At the DFT (r2SCAN) level, Ba2AgZn4In3 in P-4m2, #115 shows a field gradient Vzz (Ba) of -2.97 ×10²¹ V/m², a field gradient's asymmetry (Ba) of 0.31, a quadrupole coupling size (Ba) of 17.0 MHz, a highest NQR line (Ba) of 8.61 MHz, a field gradient Vzz (Ag) of 10.4 ×10²¹ V/m² and a field gradient's asymmetry (Ag) of 0.00.

At the r2SCAN+rVV10 level, Ca4PBr5 in C2/m, #12 shows a field gradient Vzz (P) of 0.41 ×10²¹ V/m² and a field gradient's asymmetry (P) of 0.17.